Simulation summary

formula & symmetry & system & method & remark & result & measured \\
\hline
Ga$_2$Bi$_2$SrO$_7$ & R32 & lattice fixed to that of SrBi$_2$Al$_2$O$_7$ & DFT (PBEsol) & - & lowest optical-branch frequency at the BZ center (negative for an imaginary mode) -98.32 cm^-1; average electronic part of the relative permittivity 4.032; mean long-wavelength refractive index 2.008; double refraction (n$_e$ − n$_o$) -0.180 & - \\
ordered Zr$_2$PSe$_{1.5}$S$_{0.5}$ & Pm & -2.25% [100] uniaxial strain, lateral dimensions fixed & r2SCAN+D3(BJ) & - & lowest optical-branch frequency at the BZ center (negative for an imaginary mode) 91.91 cm^-1 & - \\
CaAl3Ge & Cm & - & PET-OMat-S (machine-learned potential) & doubtful & lowest optical-branch frequency at the BZ center (negative for an imaginary mode) 90.72 cm^-1 & - \\
Mg4ZnCu3 & P4/mmm & - & DFT (PBEsol) & - & lowest optical-branch frequency at the BZ center (negative for an imaginary mode) 37.88 cm^-1; phonon-limited basal-plane resistivity at 300 K 5.648 μΩ·cm; e-ph resistivity at 300 K (I ∥ c) 5.783 μΩ·cm; EPC constant λ 0.331; conduction-electron mean free path at 300 K 16.87 nm & - \\
AuAs$_3$O$_6$ & P2/m & - & DFT (PBEsol) & - & lowest optical-branch frequency at the BZ center (negative for an imaginary mode) -171.9 cm^-1 & - \\
B2NP & Pmn21 & - & PET-OMat-S (machine-learned potential) & - & lowest optical-branch frequency at the BZ center (negative for an imaginary mode) 236.9 cm^-1; lattice thermal conductivity at 300 K, averaged over x, y and z 66.37 W/m·K; average lattice thermal conductivity of the isotopically pure crystal at 300 K 70.24 W/m·K & - \\
Tl$_3$La$_3$S$_3$TeSe$_2$ & Cm & +3.6% [100]/[010] shear strain & DFT (PBEsol) & - & lowest optical-branch frequency at the BZ center (negative for an imaginary mode) 32.07 cm^-1; average electronic part of the relative permittivity 8.091; mean long-wavelength refractive index 2.844 & - \\
Al$_2$AgNaS$_4$ & I-4 & - & r2SCAN meta-GGA & - & lowest optical-branch frequency at the BZ center (negative for an imaginary mode) 59.84 cm^-1 & - \\
B19 AuTi & - & - & r2SCAN meta-GGA & - & lowest optical-branch frequency at the BZ center (negative for an imaginary mode) 72.03 cm^-1 & - \\
PdCa$_8$ & Fm-3m & - & PET-OMat-S (machine-learned potential) & - & lowest optical-branch frequency at the BZ center (negative for an imaginary mode) 63.39 cm^-1 & - \\
AlB2-type ScB$_2$ & - & +0.8% equibiaxial strain in (0001) & DFT (PBEsol) & - & lowest optical-branch frequency at the BZ center (negative for an imaginary mode) 424.6 cm^-1 & - \\
Rb$_4$HClBr$_2$ & P2/m & - & DFT (PBEsol) & - & lowest optical-branch frequency at the BZ center (negative for an imaginary mode) 34.87 cm^-1 & - \\
ordered Mg$_{0.5}$Cd$_{0.25}$Zn$_{0.25}$Se & P3m1 & - & DFT (PBEsol) & - & lowest optical-branch frequency at the BZ center (negative for an imaginary mode) 29.47 cm^-1 & - \\
ordered Sn$_{0.25}$Ge$_{0.625}$Si$_{0.125}$ & P3m1 & - & HSE06 hybrid DFT & - & lowest optical-branch frequency at the BZ center (negative for an imaginary mode) 44.81 cm^-1 & - \\
AuAsCO & P2$_1$/m & lattice fixed to that of AgAsCO & HSE06+D3(BJ) & - & lowest optical-branch frequency at the BZ center (negative for an imaginary mode) 36.95 cm^-1 & - \\
SiBr$_2$Cl & C2/m & - & HSE06+D3 & - & lowest optical-branch frequency at the BZ center (negative for an imaginary mode) 16.25 cm^-1 & - \\
Pd$_6$In$_2$B & Fm-3m & - & DFT (PBEsol) & - & lowest optical-branch frequency at the BZ center (negative for an imaginary mode) 61.90 cm^-1 & - \\
ordered Zn$_{0.75}$Cd$_{0.25}$S$_{0.25}$Se$_{0.25}$Te$_{0.5}$ & Cm & - & DFT-LDA & - & lowest optical-branch frequency at the BZ center (negative for an imaginary mode) 54.65 cm^-1 & - \\
Al$_3$CuAu$_2$Y$_3$ & P-62m & - & MACE-MPA-0 (machine-learned potential) & - & lowest optical-branch frequency at the BZ center (negative for an imaginary mode) 71.78 cm^-1 & - \\
NaCuSe & Cmcm & at 4 GPa & DFT (PBEsol) & - & lowest optical-branch frequency at the BZ center (negative for an imaginary mode) 43.64 cm^-1; average electronic part of the relative permittivity 7.550; mean long-wavelength refractive index 2.748 & - \\
wurtzite ZnSe & P63mc & -1% biaxial strain in the (11-20) plane & DFT (PBEsol) & - & lowest optical-branch frequency at the BZ center (negative for an imaginary mode) 52.23 cm^-1; lattice thermal conductivity at 300 K, averaged over x, y and z 16.62 W/m·K; 300 K lattice thermal conductivity (LTC) transverse to the c axis 16.41 W/m·K; c-axis κ$_{lat}$ at 300 K 17.04 W/m·K; average lattice thermal conductivity of the isotopically pure crystal at 300 K 17.38 W/m·K & unstrained ZnSe (F-43m): thermal conductivity 0.19 W/(cm K) (298 K), thermal conductivity 18 W/(m K) (polycrystal, CVD) \\
Ir$_7$PdSi$_4$ & I-42m & - & r2SCAN meta-GGA & - & lowest optical-branch frequency at the BZ center (negative for an imaginary mode) 93.25 cm^-1 & - \\
ordered NbS$_{1.25}$Se$_{0.75}$ & P3m1 & - & r2SCAN+D3(BJ) & - & lowest optical-branch frequency at the BZ center (negative for an imaginary mode) 13.16 cm^-1 & - \\
SnPbSe$_2$ & P4/mmm & - & SevenNet-l3i5 (machine-learned potential) & - & lowest optical-branch frequency at the BZ center (negative for an imaginary mode) -57.75 cm^-1 & - \\